{"formula": "BaSrGe2S6", "sg": "P-6m2", "xc": "SevenNet-l3i5 (machine-learned potential)", "cell volume [Å³]": 234.6, "number of atoms in the cell": 10}